Crystal, Space group, Functional, Result
SnZn3Ir4, I4/mmm, SevenNet-0 (machine-learned potential), unit cell volume (Z = 2) 236.6 Å³
GaNb3Si, Pmc21, r2SCAN, unit cell volume (Z = 2) 163.1 Å³
potassium lanthanum sulfide, R-3m, PBEsol, cell volume (hexagonal axes) 338.1 Å³; number of formula units Z 3
Hf2ZrTiO8, Cmm2, PBEsol, volume of the unit cell 286.3 Å³; number of atoms in the cell 24; volume per atom 11.93 Å³